Calculated properties

r²SCAN gives hexagonal Mg3Ru2RhSn3 [P-62m, No. 189] a Fermi-level density of states g(EF) in the presence of SOC of 0.48 per eV per atom. r²SCAN predicts that La3Pt4Si4 [Immm] has a Fermi-level density of states g(EF) in the presence of SOC of 0.59 per eV per atom and an E_coh with spin-orbit coupling of 5.80 eV/atom. r²SCAN gives monoclinic Ca3NiSn3 [C2/m, No. 12] a Fermi-level density of states g(EF) in the presence of SOC of 0.36 per eV per atom. r²SCAN gives hexagonal Zr2Ta3Fe [P63/mmc, No. 194] a Fermi-level density of states g(EF) in the presence of SOC of 0.73 per eV per atom and an E_coh with spin-orbit coupling of 6.42 eV/atom. r²SCAN predicts that tetragonal SrZn2SnSi [I4mm, No. 107] has a Fermi-level density of states g(EF) in the presence of SOC of 0.18 per eV per atom. r2SCAN+rVV10 gives RbHgTe [Imm2] a Fermi-level density of states g(EF) in the presence of SOC of 0.016 per eV per atom. r²SCAN predicts that tetragonal Sc2TaGe2 [P4/mbm, No. 127] has a Fermi-level density of states g(EF) in the presence of SOC of 0.35 per eV per atom. r²SCAN predicts that trigonal Nb3WFe8 [P3m1, No. 156] has a Fermi-level density of states g(EF) in the presence of SOC of 0.80 per eV per atom and an E_coh with spin-orbit coupling of 5.27 eV/atom. r²SCAN predicts that LiPuRuRh [F-43m] has a Fermi-level density of states g(EF) in the presence of SOC of 1.15 per eV per atom. r²SCAN gives tetragonal Hf2ZrSi2 [P4/mbm, No. 127] a Fermi-level density of states g(EF) in the presence of SOC of 0.69 per eV per atom and an E_coh with spin-orbit coupling of 6.24 eV/atom. r²SCAN gives MoCrIr2 [P4/mmm] a Fermi-level density of states g(EF) in the presence of SOC of 0.73 per eV per atom. r2SCAN+U gives tetragonal NiPtO4 [I41md, No. 109] a Fermi-level density of states g(EF) in the presence of SOC of 0.41 per eV per atom. r²SCAN predicts that Ni8RhIr2 [C2/m] has a Fermi-level density of states g(EF) in the presence of SOC of 1.09 per eV per atom and an E_coh with spin-orbit coupling of 4.95 eV/atom. r²SCAN gives tetragonal Sr2Pt3ZnAs4 [P-4m2, No. 115] a Fermi-level density of states g(EF) in the presence of SOC of 0.26 per eV per atom. r²SCAN gives monoclinic MnAu6Zn [C2/m, No. 12] a Fermi-level density of states g(EF) in the presence of SOC of 0.34 per eV per atom. r²SCAN predicts that tetragonal CaLa2YIr [P4/mmm, No. 123] has a Fermi-level density of states g(EF) in the presence of SOC of 1.34 per eV per atom and an E_coh with spin-orbit coupling of 4.41 eV/atom. r²SCAN gives tetragonal ScPdSn2 [P4/mmm, No. 123] a Fermi-level density of states g(EF) in the presence of SOC of 0.48 per eV per atom. r²SCAN predicts that cubic TiNiAuAl [F-43m, No. 216] has a Fermi-level density of states g(EF) in the presence of SOC of 0.60 per eV per atom. r²SCAN gives hexagonal Y3IrAl3SnSi [P-6, No. 174] a Fermi-level density of states g(EF) in the presence of SOC of 0.25 per eV per atom. r²SCAN predicts that orthorhombic Mg2RuIrSn4 [Amm2, No. 38] has a Fermi-level density of states g(EF) in the presence of SOC of 0.33 per eV per atom. r²SCAN gives monoclinic Mn2Ni3Pt2 [C2/m, No. 12] a Fermi-level density of states g(EF) in the presence of SOC of 0.79 per eV per atom and an E_coh with spin-orbit coupling of 4.67 eV/atom. r²SCAN predicts that monoclinic V2Pd6Au [C2/m, No. 12] has a Fermi-level density of states g(EF) in the presence of SOC of 0.68 per eV per atom. r²SCAN gives trigonal LaPaPt2Ge2 [P-3m1, No. 164] a Fermi-level density of states g(EF) in the presence of SOC of 0.41 per eV per atom. r²SCAN gives tetragonal HfTi3Zn2 [P4mm, No. 99] a Fermi-level density of states g(EF) in the presence of SOC of 0.87 per eV per atom and an E_coh with spin-orbit coupling of 3.99 eV/atom.